Computed values

Calculations on rhombohedral nickel subsulfide with MS2 yield a longitudinal speed of sound of 5.77 km/s, a transverse speed of sound of 3.15 km/s and a Debye temperature of 442 K.